- SrPd (space group R-3m): PBEsol conventional cell volume (hexagonal axes) 393.0 Å³, number of formula units Z 6
- SrPtBi (space group Pnma, orthorhombic): r²SCAN+rVV10 unit cell volume (12 atoms) 307.3 Å³, volume per atom 25.61 Å³